PBEsol gives the (110) surface of Ta5Pt [C2/m] (12.7 Å film) a density of states within about 0.2 eV of the Fermi energy of 0.761 states/eV per atom. r2SCAN gives LaSi [Pnma] (on the lattice of ZrSi) a density of states within about 0.2 eV of the Fermi energy of 0.670 states/eV per atom. r²SCAN-L predicts that Rh₂CuGa [Fm3̄m] has a density of states within about 0.2 eV of the Fermi energy of 1.010 states/eV per atom and a Fermi velocity averaged over the Fermi surface of 3.475 10⁵ m/s. N12 gives Zr₄FeNiSb₂ [Pm] a density of states within about 0.2 eV of the Fermi energy of 0.813 states/eV per atom. r2SCAN predicts that MnRuCo₃Ni₃ [Amm2] has a density of states within about 0.2 eV of the Fermi energy of 0.878 states/eV per atom, a spin polarization P close to the Fermi level of -28.22 % and a maximum atom-resolved spin moment of 3.453 μB. PBEsol gives CaScNi₂Ga₂ [P3̄m1] a density of states within about 0.2 eV of the Fermi energy of 0.735 states/eV per atom, a G_H of 30.67 GPa, a Young's modulus E in the Hill approximation of 81.33 GPa, an elastic constant C11 of 145.3 GPa, an elastic constant C12 of 82.59 GPa and an elastic constant C13 of 46.70 GPa. PBEsol+SOC predicts that HfPtTe4 [P2/m] has a density of states within about 0.2 eV of the Fermi energy of 0.482 states/eV per atom. HSE06 gives Nb₆PtGa [Pm3̄] (in the Mo₆PtGa lattice) a density of states within about 0.2 eV of the Fermi energy of 1.041 states/eV per atom.